crystal, space group, theory, result
Mg₄SnSiO₈, "C2/m, no. 12", MACE-MPA-0 (machine-learned potential), unit-cell volume 307.9 Å³; number of atoms in the cell 28
Sc₃CoAl₃Ge₂, "P6̄2m, no. 189", r2SCAN meta-GGA, cell volume (Z = 1) 151.0 Å³
Rb₂ScTe₃O₁₂, "R3̄m, no. 166", r2SCAN meta-GGA, volume of the conventional unit cell (hexagonal axes) 818.6 Å³; number of formula units Z 3
La₆CoIr₂Pt, "R3, no. 146", r2SCAN meta-GGA, unit cell volume (hexagonal axes) 888.9 Å³; number of atoms in the cell 30
Ba₆Zn₃InGe₄, "C2, no. 5", r2SCAN meta-GGA, volume of the conventional unit cell 895.1 Å³; number of formula units Z 2
CuAl₃O₂N₂, "P3̄m1, no. 164", r2SCAN+rVV10, conventional cell volume 72.08 Å³; number of atoms in the cell 8
Ba₂SrMn₂O₈, "R3̄m, no. 166", HSE06 hybrid DFT, "unit cell volume (hexagonal axes, Z = 3) 589.5 Å³"
Y₄Au₂ZnGa, "R3̄m, no. 166", PET-OMat-S (machine-learned potential), volume of the unit cell (hexagonal axes) 559.8 Å³; number of atoms in the cell 24